## HfSnO4 in P2/c
r²SCAN results
electronic contribution to the dielectric constant from r2SCAN: 4.23

## Bi4O7 in #2
r²SCAN results
electronic contribution to the dielectric constant from r2SCAN: 6.09

## Sr2ScGaO5 in Ima2
r²SCAN results
electronic contribution to the dielectric constant from r2SCAN: 3.65

## Zn2CdMg2S5 in #36
r²SCAN results
electronic contribution to the dielectric constant from r2SCAN: 4.67